Computed values

Calculations on a-SiO$_{2}$/largely crystalline HfO$_{2}$ with a dipole layer of mixed oxide, 50% Eu plus 50% Nb with r²SCAN (remark: a learned potential made the glass) yield a threshold shift of -0.213 V, an added thickness of 3.084 Å and an energy per cation from its crystalline oxide of -0.191 eV. With r²SCAN, we obtain for RaO_x-inserted amorphous SiO$_{2}$/HfO$_{2}$ (remark: a learned potential made the glass) a threshold shift of -1.06 V, an added thickness of 3.66 Å and an energy per cation from its crystalline oxide of -1.32 eV.